Computed values

| crystal | symmetry | functional | log₁₀ of the 300 K free-electron density in electrons per cubic centimeter | depth of E$_F$ below the CBM at 300 K [eV] | log₁₀ of the number of donor atoms incorporated in the lattice per cubic centimeter |
|---|---|---|---|---|---|
| orthorhombic CaGeSr | No. 62 | py-sc-fermi, on r2SCAN's energies with HSE06's band edges | 20.0 | -0.18 | 20.0 |